Calculated properties

SevenNet-l3i5 (machine-learned potential) gives ZrNH [P4/nmm] a unit cell volume (6 atoms) of 71.20 Å³.

PET-OMAD-S (machine-learned potential) gives SnSi$_{2}$CGe$_{2}$ [Imm2] a unit cell volume of 228.3 Å³, a number of atoms in the cell of 12 and a volume per atom of 19.02 Å³.

r²SCAN+rVV10 predicts that Ga3Al2P3N2 [R3m] has a unit cell volume (hexagonal axes) of 489.2 Å³, a number of formula units Z of 3 and a volume per atom of 16.31 Å³.

LDA predicts that MgCd3Se4 [Pmm2] has a cell volume of 217.1 Å³, a number of formula units Z of 1 and a volume per atom of 27.13 Å³.

SevenNet-l3i5 (machine-learned potential) gives Cr3Mn3Ir2 [P-6m2] a volume of the unit cell of 97.08 Å³ and a number of atoms in the cell of 8.

PBEsol gives vacancy-ordered double perovskite cesium hexachlorotellurate [Fm-3m] a unit cell volume (Z = 4) of 1133 Å³ and a volume per atom of 31.47 Å³.

r2SCAN predicts that YHfZr [P3m1] has a unit cell volume of 76.60 Å³, a number of formula units Z of 1 and a volume per atom of 25.53 Å³.

rSCAN gives SnTiF6 [Fm-3m] a unit-cell volume of 613.2 Å³, a number of atoms in the cell of 32 and a volume per atom of 19.16 Å³.

r²SCAN+D3(BJ)-ATM gives Mg$_{4}$ZnSn$_{3}$ [P4/mmm] a unit-cell volume of 172.8 Å³ and a number of atoms in the cell of 8.

SG4 gives SrCaY2Au4Zn4 [C2/m] a cell volume of 518.6 Å³ and a number of formula units Z of 2.

LDA predicts that Mg$_{3}$ZnO$_{4}$ [P4/mmm] has a cell volume of 72.91 Å³ and a number of formula units Z of 1.

HSE06 predicts that Pb$_{2}$CdSnSe$_{4}$ [R-3m] has a volume of the unit cell (hexagonal axes, 24 atoms) of 651.9 Å³.

rMS-RPBEl predicts that Ir$_{3}$Cu [I4/mmm] has a unit-cell volume (Z = 2) of 107.6 Å³ and a volume per atom of 13.45 Å³.

MACE-MPA-0 (machine-learned potential) gives WGe [P2$_{1}$3] a conventional cell volume of 124.6 Å³ and a number of atoms in the cell of 8.

EAM (force field) gives Co2NiPd [P4/nmm] a unit-cell volume of 96.60 Å³ and a number of atoms in the cell of 8.

LDA gives LiSrN [P4$_{2}$/mmc] a cell volume V (6 atoms) of 103.0 Å³ and a volume per atom of 17.16 Å³.

PBEsol predicts that HfZrC [R3m] has a unit cell volume (hexagonal axes, 9 atoms) of 147.0 Å³.

r²SCAN+rVV10 gives RbBeSb [C2/m] a unit cell volume of 371.0 Å³ and a number of formula units Z of 4.

r2SCAN predicts that Ti6Co2NiPd3 [Cmmm] has a unit cell volume (24 atoms) of 339.3 Å³.

r²SCAN+rVV10 predicts that Ge$_{3}$Se$_{4}$ [P2$_{1}$2$_{1}$2$_{1}$] has a conventional cell volume of 724.6 Å³ and a number of formula units Z of 4.

r2SCAN predicts that LiV$_{2}$Br$_{2}$Cl$_{4}$ [Pnn2] has a unit cell volume of 394.2 Å³ and a number of atoms in the cell of 18.

BLYP predicts that LiBeP [P4/nmm] has a cell volume of 80.90 Å³, a number of formula units Z of 2 and a volume per atom of 13.48 Å³.

PBEsol gives Cd2SSe [R3m] a cell volume (hexagonal axes) of 316.3 Å³ and a number of formula units Z of 3.

r²SCAN+rVV10 gives Cd3Hg2SeTe4 [I-4m2] a unit-cell volume of 669.4 Å³ and a number of atoms in the cell of 20.

PBEsol gives CsNa2Bi [R3m] a volume of the unit cell (hexagonal axes) of 523.7 Å³, a number of atoms in the cell of 12 and a volume per atom of 43.64 Å³.

r2SCAN gives LaCuAs$_{2}$ [C2/m] a cell volume V (Z = 4) of 336.3 Å³ and a volume per atom of 21.02 Å³.

r²SCAN+rVV10 gives Ba$_{11}$Cd$_{6}$Sb$_{12}$ [C2/m] a volume of the unit cell of 2094 Å³ and a number of formula units Z of 2.

PET-OMat-S (machine-learned potential) gives CaZn$_{2}$AlSi [Imm2] a unit cell volume (Z = 2) of 187.2 Å³ and a volume per atom of 18.72 Å³.

r²SCAN+SOC predicts that Ga4B2As3Sb3 [P3m1] has a unit cell volume of 272.2 Å³ and a number of atoms in the cell of 12.

vdW-DF3-opt2 predicts that stannous oxide [P2$_{1}$3] has a volume of the unit cell (Z = 4) of 146.0 Å³ and a volume per atom of 18.25 Å³.

CHGNet 0.3.0 (machine-learned potential) gives cubic zirconium oxysulfide a cell volume V (12 atoms) of 192.6 Å³.

r²SCAN+rVV10 gives TaMoCoRh [Pmmm] a cell volume (Z = 1) of 56.24 Å³.